DFT results

Calculations on As on P's site in MgSiAsP (I212121) (in the growth that favours it most) with r²SCAN with HSE06 band edges yield a formation energy (EF = Eg/2) of 0.00 eV. Calculations on the Vac_{Ag} defect in AgCu2Se4Ta (P-42m, no. 111) (at the allowed chemical potentials that minimize its formation energy) with r²SCAN+rVV10 with HSE06 band edges (remark: further charges may be stable) yield a formation energy (EF = Eg/2) of 0.14 eV. With r²SCAN+rVV10 with HSE06 band edges, we obtain for the Y_{Ca} defect in rock-salt calcium monoselenide (at the allowed chemical potentials that minimize its formation energy) a formation energy (EF = Eg/2) of -1.01 eV. Calculations on the Si_{As} defect in AsCu3S4 (Pmn21, no. 31) (at the allowed chemical potentials that minimize its formation energy) with r²SCAN with HSE06 band edges (remark: further charges may be stable) yield a formation energy (EF = Eg/2) of -0.18 eV. With r²SCAN with HSE06 band edges, we obtain for interstitial In in PrInO3 (Pnma) (in the growth that favours it most) (remark: further charges may be stable) a formation energy (EF = Eg/2) of 3.38 eV. With r²SCAN with HSE06 band edges, we obtain for the F_{S} defect in ordered Mg0.5Hg0.25Cd0.25S (I-42m, no. 121) (at the allowed chemical potentials that minimize its formation energy) (remark: further charges may be stable) a formation energy (EF = Eg/2) of 1.05 eV. With r²SCAN+rVV10 with HSE06 band edges, we obtain for the Sb_{Cu} defect in chalcostibite copper antimony disulphide (Pnma, no. 62) (at the allowed chemical potentials that minimize its formation energy) (remark: further charges may be stable) a formation energy (EF = Eg/2) of 2.22 eV. Calculations on the N_{S} defect in CuKS3Zr (Cmcm, no. 63) (8f site at (0, 0.38, 0.55), most favorable growth conditions for the defect) with r²SCAN with HSE06 band edges yield a formation energy (EF = Eg/2) of 1.19 eV. Calculations on the Vac_{W} defect in CoLa3O6S3W (P63/m, no. 176) (at the allowed chemical potentials that minimize its formation energy) with r²SCAN with HSE06 band edges yield a formation energy (EF = Eg/2) of 6.68 eV. Calculations on the Vac_{S} defect in zinc-blende beryllium monosulfide (F-43m, no. 216) (at the allowed chemical potentials that minimize its formation energy) with r²SCAN with HSE06 band edges yield a formation energy (EF = Eg/2) of 2.61 eV. Calculations on the O_{i} defect in ClDyMoO4 (C2/m, no. 12) (at the allowed chemical potentials that minimize its formation energy) with r²SCAN with HSE06 band edges yield a formation energy (EF = Eg/2) of 3.12 eV. With r²SCAN with HSE06 band edges, we obtain for the Ho_{Ca} defect in Ca3Al2O6 (C3A) (I4/mmm, no. 139) (Wyckoff position 2a at (0, 0, 0), chemical potentials most favourable to the defect) a formation energy (EF = Eg/2) of -0.99 eV. With r²SCAN with HSE06 band edges, we obtain for the In_{Al} defect in AlInO3 (P63/mmc, no. 194) (at the allowed chemical potentials that minimize its formation energy) a formation energy (EF = Eg/2) of 0.48 eV. Calculations on the Vac_{Mg} defect in InMg2N4Sb (Pmn21, no. 31) (in equilibrium with the host's decomposition products) with r²SCAN with HSE06 band edges (remark: further charges may be stable) yield a formation energy (EF = Eg/2) of 5.02 eV. With r²SCAN+rVV10 with HSE06 band edges, we obtain for C on As's site in SrCaMgSbAs (Cmc21) (in the growth that favours it most) a formation energy (EF = Eg/2) of 2.32 eV. Calculations on the Dy_{Hg} defect in HgNa2O2 (I4/mmm, no. 139) (at the allowed chemical potentials that minimize its formation energy) with r²SCAN with HSE06 band edges (remark: further charges may be stable) yield a formation energy (EF = Eg/2) of 2.86 eV.